Computed values

formula & space group & case & theory & phonon frequency at 50% of cumulative κ$_{lat}$ (grain size 100 nm) [cm⁻¹] & phonon frequency at 90% of cumulative κ$_{lat}$ (grain size 100 nm) [cm⁻¹] \\
\hline
orthorhombic Ca$_{3}$Cu$_{2}$O$_{5}$ & Immm & at a temperature of 600 K & DFT-r2SCAN & 130 & 306 \\
polar LiOsO$_{3}$ & - & at a temperature of 300 K & DFT-r2SCAN & 101 & 292 \\
hexagonal Ca$_{3}$FeN$_{3}$ & P6$_{3}$/m & at a temperature of 300 K & DFT-r2SCAN & 99 & 211 \\
monoclinic Y$_{2}$MgZrO$_{6}$ & P2$_{1}$/c & at a temperature of 600 K & DFT-r2SCAN & 74 & 344 \\
cubic Tm$_{2}$O$_{3}$ & - & at a temperature of 300 K & DFT-r2SCAN & 74 & 150 \\
monoclinic Ba$_{2}$Si$_{3}$O$_{8}$ & P2$_{1}$/c & at a temperature of 300 K & DFT-r2SCAN & 58 & 509 \\
xenotime YPO4 & I41/amd & at 300 K & DFT-r2SCAN & 118 & 241 \\
BaTiIrO6 & P312 & at 600 K & DFT-r2SCAN & 51 & 153 \\
tetragonal CdBeSe$_{2}$ & I-42d & at a temperature of 300 K & DFT-r2SCAN & 49 & 165 \\
monoclinic NdY$_{3}$S$_{6}$ & P2$_{1}$/m & at a temperature of 300 K & DFT-r2SCAN & 66 & 146 \\
monoclinic Ba$_{6}$PdS$_{5}$ & C2/m & at a temperature of 300 K & r²SCAN+rVV10 & 47 & 100 \\
tetragonal RhNbO$_{4}$ & I4$_{1}$md & at a temperature of 600 K & DFT-r2SCAN & 114 & 275 \\
half-Heusler YPdSb & F-43m & at a temperature of 300 K & DFT-r2SCAN & 80 & 130 \\
CoTeO4 & P2/m & at 300 K & r²SCAN+U+rVV10 & 106 & 303 \\
cubic K$_{3}$BiTe$_{3}$ & P2$_{1}$3 & at a temperature of 300 K & r²SCAN+rVV10 & 19 & 45 \\
monoclinic TiRhSn & Cm & at a temperature of 300 K & DFT-r2SCAN & 74 & 165 \\
orthorhombic MnAl$_{2}$TeO$_{8}$ & Cmmm & at a temperature of 600 K & r²SCAN+U & 163 & 425 \\
trigonal SrAl$_{2}$C$_{2}$ & P-3m1 & at a temperature of 300 K & DFT-r2SCAN & 164 & 371 \\
monoclinic La$_{2}$MgPdO$_{6}$ & P2$_{1}$/c & at a temperature of 300 K & DFT-r2SCAN & 64 & 272 \\
K2O2 & Cmce & at 300 K & DFT-r2SCAN & 69 & 168 \\
antifluorite Na$_{2}$Se & Fm-3m & at a temperature of 300 K & r²SCAN+rVV10 & 82 & 165 \\
monoclinic Na$_{2}$Ti$_{3}$Cl$_{8}$ & C2/m & at a temperature of 300 K & r²SCAN+U & 49 & 132 \\
rhombohedral BaZn(SeO$_{4}$)$_{2}$ & R-3 & at a temperature of 300 K & DFT-r2SCAN & 62 & 168 \\
trigonal NiMn$_{2}$O$_{6}$ & P-31m & at a temperature of 300 K & r²SCAN+U & 134 & 274 \\